DFT results

Crystal & Space group & Method & Electronic density of states at the Fermi level N(E_F) [per eV per atom] \\
\hline
Y2Pd9Cu & P4/mmm & DFT-r2SCAN & 0.90 \\
La2Cu2SnGe & P-6m2 & DFT-r2SCAN & 0.25 \\